{"compound": "Co2Al", "space_group": "Cmmm", "method": "PET-OMat-S (machine-learned potential)", "unit-cell volume [Å³]": 137.3, "number of formula units Z": 4, "volume per atom [Å³]": 11.44}
{"compound": "spinel zinc rhodate", "method": "SevenNet-l3i5 (machine-learned potential)", "unit-cell volume [Å³]": 647.6, "number of atoms in the cell": 56}
{"compound": "TiCl3", "space_group": "P-1", "method": "DFT-PBE", "unit-cell volume (8 atoms) [Å³]": 219.4}
{"compound": "tetragonal sodium sulfhydrate (NaHS)", "space_group": "#87", "method": "DFT-PBEsol", "unit-cell volume (24 atoms) [Å³]": 397.2}